Computed values

[r²SCAN+rVV10] Y2TeSe in P6_3/mmc: occupation n_4d per Y atom = 2.3, occupation n_5s per Te atom = 1.6, normalized first moment of the occupied Te 5s projected density of states about E_F = -12.65 eV, occupation n_5p per Te atom = 4.5, normalized first moment of the occupied Te 5p projected density of states about E_F = -4.25 eV, occupation n_4p per Se atom = 4.5
[r2SCAN meta-GGA] BaY4Al5 in P4/mmm: occupation n_5p per Ba atom = 5.9, normalized first moment of the occupied Ba 5p projected density of states about E_F = -13.98 eV, occupation n_4d per Y atom = 2.2, normalized first moment of the occupied Y 4d projected density of states about E_F = -2.10 eV, occupation n_3p per Al atom = 2.3, normalized first moment of the occupied Al 3p projected density of states about E_F = -2.02 eV
[r²SCAN+rVV10] Rb6TeI2Br2 in C2/m: occupation n_4p per Rb atom = 6.0, rubidium 4p band centre (filled states only, valence band top at zero) = -11.20 eV, occupation n_5s per Te atom = 1.8, tellurium 5s band centre (filled states only, valence band top at zero) = -8.45 eV, occupation n_5p per Te atom = 5.4, tellurium 5p band centre (filled states only, valence band top at zero) = -0.09 eV
[r2SCAN meta-GGA] Gd3Pt4 in R-3: occupation n_5d per Gd atom = 2.0, normalized first moment of the occupied Gd 5d projected density of states about E_F = -3.19 eV, occupation n_4f per Gd atom = 7.1, normalized first moment of the occupied Gd 4f projected density of states about E_F = -5.17 eV, occupation n_5d per Pt atom = 9.0, normalized first moment of the occupied Pt 5d projected density of states about E_F = -3.23 eV
[r²SCAN+rVV10] Ba6Bi2PS in P2_1/c: occupation n_5p per Ba atom = 6.0, normalized first moment of the occupied Ba 5p projected density of states about E_F = -14.47 eV, occupation n_6s per Bi atom = 1.8, normalized first moment of the occupied Bi 6s projected density of states about E_F = -10.45 eV, occupation n_6p per Bi atom = 4.9, normalized first moment of the occupied Bi 6p projected density of states about E_F = -1.94 eV
[r²SCAN+U] Li3MnO4 (lithium manganate(V)) in Pmn2_1: occupation n_3d per Mn atom = 4.8, manganese 3d band centre (filled states only, valence band top at zero) = -4.37 eV, occupation n_2p per O atom = 5.0, oxygen 2p band centre (filled states only, valence band top at zero) = -2.92 eV
[r²SCAN+U] MgZnV4O10 in Amm2: occupation n_3d per Zn atom = 9.9, zinc 3d band centre (filled states only, valence band top at zero) = -5.78 eV, occupation n_3d per V atom = 3.0, vanadium 3d band centre (filled states only, valence band top at zero) = -3.61 eV, occupation n_2p per O atom = 5.0, oxygen 2p band centre (filled states only, valence band top at zero) = -4.14 eV
[r²SCAN+rVV10] C7H9NO3 in P2_1/c: occupation n_2p per C atom = 2.7, carbon 2p band centre (filled states only, valence band top at zero) = -4.86 eV, occupation n_1s per H atom = 0.6, hydrogen 1s band centre (filled states only, valence band top at zero) = -6.72 eV, occupation n_2p per O atom = 4.7, oxygen 2p band centre (filled states only, valence band top at zero) = -3.58 eV
[r2SCAN meta-GGA] HfTiSnC in P6_3mc: occupation n_5d per Hf atom = 3.0, occupation n_3d per Ti atom = 2.8, normalized first moment of the occupied Ti 3d projected density of states about E_F = -2.57 eV, occupation n_5s per Sn atom = 1.4, normalized first moment of the occupied Sn 5s projected density of states about E_F = -7.83 eV, occupation n_5p per Sn atom = 2.8
[r2SCAN meta-GGA] Y3MgZn2 in P4/mmm: occupation n_4d per Y atom = 2.5, normalized first moment of the occupied Y 4d projected density of states about E_F = -1.50 eV, occupation n_3d per Zn atom = 9.9, normalized first moment of the occupied Zn 3d projected density of states about E_F = -7.18 eV
[r2SCAN meta-GGA] Pd6Ga2Al in P4_2/mnm: occupation n_4d per Pd atom = 9.3, normalized first moment of the occupied Pd 4d projected density of states about E_F = -3.28 eV, occupation n_4s per Ga atom = 1.1, normalized first moment of the occupied Ga 4s projected density of states about E_F = -7.40 eV, occupation n_4p per Ga atom = 2.1, normalized first moment of the occupied Ga 4p projected density of states about E_F = -3.93 eV
[r2SCAN meta-GGA] Ag4S2F3 in C2/c: occupation n_4d per Ag atom = 9.8, normalized first moment of the occupied Ag 4d projected density of states about E_F = -3.08 eV, occupation n_3p per S atom = 4.2, normalized first moment of the occupied S 3p projected density of states about E_F = -4.37 eV, occupation n_2p per F atom = 5.7, normalized first moment of the occupied F 2p projected density of states about E_F = -4.29 eV
[r2SCAN meta-GGA] Sc2NiCu6 in C2/m: occupation n_3d per Sc atom = 2.1, normalized first moment of the occupied Sc 3d projected density of states about E_F = -2.52 eV, occupation n_3d per Ni atom = 8.9, normalized first moment of the occupied Ni 3d projected density of states about E_F = -2.13 eV, occupation n_3d per Cu atom = 9.7, normalized first moment of the occupied Cu 3d projected density of states about E_F = -3.25 eV
[r2SCAN meta-GGA] Y7Ir2Te2 in Imm2: occupation n_5p per Te atom = 4.5, normalized first moment of the occupied Te 5p projected density of states about E_F = -4.00 eV
[r2SCAN meta-GGA] NaLiCu2F8 in I422: occupation n_3d per Cu atom = 8.8, copper 3d band centre (filled states only, valence band top at zero) = -2.14 eV, occupation n_2p per F atom = 5.6, fluorine 2p band centre (filled states only, valence band top at zero) = -2.22 eV
[r²SCAN+rVV10] C24H24O18Yb2 in P-1: occupation n_2p per C atom = 2.6, carbon 2p band centre (filled states only, valence band top at zero) = -4.49 eV, occupation n_2p per O atom = 4.8, oxygen 2p band centre (filled states only, valence band top at zero) = -3.44 eV
[r²SCAN+U] MnTi2O4 in I4_1/a: occupation n_3d per Mn atom = 5.2, manganese 3d band centre (filled states only, valence band top at zero) = -3.95 eV, occupation n_3d per Ti atom = 2.1, titanium 3d band centre (filled states only, valence band top at zero) = -3.47 eV, occupation n_2p per O atom = 5.1, oxygen 2p band centre (filled states only, valence band top at zero) = -5.27 eV
[r²SCAN+rVV10] β-copper(I) iodide in P6_3mc: occupation n_3d per Cu atom = 9.9, copper 3d band centre (filled states only, valence band top at zero) = -1.86 eV, occupation n_5p per I atom = 5.4, iodine 5p band centre (filled states only, valence band top at zero) = -4.14 eV
[r2SCAN meta-GGA] YbThGe2O7 in C2: occupation n_2p per O atom = 4.7, normalized first moment of the occupied O 2p projected density of states about E_F = -6.55 eV
[r2SCAN meta-GGA] Ta8VGa2 in C2/m: occupation n_4p per Ga atom = 2.6, normalized first moment of the occupied Ga 4p projected density of states about E_F = -3.04 eV
[r²SCAN+rVV10] La3BiS2 in P-3m1: occupation n_5d per La atom = 2.0, occupation n_4f per La atom = 0.2, normalized first moment of the occupied La 4f projected density of states about E_F = -2.16 eV, occupation n_6s per Bi atom = 1.5, normalized first moment of the occupied Bi 6s projected density of states about E_F = -10.66 eV, occupation n_6p per Bi atom = 3.6
[r²SCAN+rVV10] TlGaBr4 in P2_1/c: occupation n_6s per Tl atom = 2.0, thallium 6s band centre (filled states only, valence band top at zero) = -3.06 eV, occupation n_6p per Tl atom = 0.7, occupation n_4s per Ga atom = 0.9, gallium 4s band centre (filled states only, valence band top at zero) = -7.04 eV, occupation n_4p per Ga atom = 1.6
[r2SCAN meta-GGA] Ba2Pd6CuSb in C2/m: occupation n_5s per Sb atom = 1.6, normalized first moment of the occupied Sb 5s projected density of states about E_F = -10.11 eV, occupation n_5p per Sb atom = 3.5, normalized first moment of the occupied Sb 5p projected density of states about E_F = -3.61 eV
[r2SCAN meta-GGA] YCoSn3 in I4mm: occupation n_5p per Sn atom = 2.7, normalized first moment of the occupied Sn 5p projected density of states about E_F = -3.44 eV
[r2SCAN meta-GGA] BaMg6Si2 in P4/mmm: occupation n_5p per Ba atom = 6.0, normalized first moment of the occupied Ba 5p projected density of states about E_F = -13.64 eV, occupation n_3p per Si atom = 4.0, normalized first moment of the occupied Si 3p projected density of states about E_F = -2.41 eV
[r²SCAN+U+rVV10] Rb2CrSnBr6 in I4/mmm: occupation n_5p per Sn atom = 1.5, occupation n_4p per Br atom = 5.5, normalized first moment of the occupied Br 4p projected density of states about E_F = -3.75 eV
[r2SCAN meta-GGA] ScNbPd14 in P4/mmm: occupation n_3d per Sc atom = 1.7, normalized first moment of the occupied Sc 3d projected density of states about E_F = -2.77 eV, occupation n_4d per Nb atom = 3.8, normalized first moment of the occupied Nb 4d projected density of states about E_F = -3.27 eV, occupation n_4d per Pd atom = 9.3, normalized first moment of the occupied Pd 4d projected density of states about E_F = -2.70 eV
[r²SCAN+U] CoP4O11 (cobalt ultraphosphate) in P2_1/c: occupation n_3d per Co atom = 7.1, cobalt 3d band centre (filled states only, valence band top at zero) = -2.04 eV, occupation n_3p per P atom = 1.1, phosphorus 3p band centre (filled states only, valence band top at zero) = -6.87 eV, occupation n_2p per O atom = 4.9, oxygen 2p band centre (filled states only, valence band top at zero) = -4.25 eV
[r2SCAN meta-GGA] Ca10(PO4)6S in P-3: occupation n_3p per P atom = 1.0, phosphorus 3p band centre (filled states only, valence band top at zero) = -5.81 eV, occupation n_2p per O atom = 5.2, oxygen 2p band centre (filled states only, valence band top at zero) = -3.49 eV, occupation n_3p per S atom = 5.4, sulfur 3p band centre (filled states only, valence band top at zero) = -0.29 eV
[r2SCAN meta-GGA] Fe2Co5Ge in Pbam: occupation n_3d per Fe atom = 6.7, normalized first moment of the occupied Fe 3d projected density of states about E_F = -3.25 eV, occupation n_3d per Co atom = 7.8, normalized first moment of the occupied Co 3d projected density of states about E_F = -2.53 eV, occupation n_4s per Ge atom = 1.5, normalized first moment of the occupied Ge 4s projected density of states about E_F = -10.10 eV
[r2SCAN meta-GGA] Ti4AlPN2 in P-6m2: occupation n_3d per Ti atom = 2.8, normalized first moment of the occupied Ti 3d projected density of states about E_F = -2.79 eV, occupation n_3p per Al atom = 2.3, normalized first moment of the occupied Al 3p projected density of states about E_F = -2.85 eV, occupation n_3p per P atom = 3.7, normalized first moment of the occupied P 3p projected density of states about E_F = -3.93 eV
[r2SCAN meta-GGA] Na4PaU3S8 in R-3m: occupation n_6d per Pa atom = 2.5, occupation n_5f per Pa atom = 1.8, normalized first moment of the occupied Pa 5f projected density of states about E_F = -1.24 eV, occupation n_6d per U atom = 2.2, occupation n_5f per U atom = 3.0, normalized first moment of the occupied U 5f projected density of states about E_F = -0.85 eV